Simulation summary

When IrRu₇ in Fm-3m is calculated with SevenNet-0 (machine-learned potential), the volume of the unit cell (Z = 4) is 448.5 Å³.